DFT results

Al5InAs6 (space group Cm)
functional: DFT-PBEsol
volume of the unit cell: 568.8 Å³
number of atoms in the cell: 24

alpha-Cr2O3
functional: PET-OMat-S (machine-learned potential)
volume of the unit cell (hexagonal axes, 30 atoms): 309.0 Å³